Calculations on SrCa2In2N4 (space group Cm) with r²SCAN yield a conventional cell volume (18 atoms) of 308.9 Å³. Calculations on PbCu2S2 (space group I4/mmm) with r²SCAN yield a unit cell volume (10 atoms) of 179.0 Å³ and a volume per atom of 17.90 Å³.